DFT results

At the GW (G0W0 from r2SCAN) level, B2F2O3Pb [No. 157] shows a quasiparticle renormalization factor Z at the CBM of 0.86.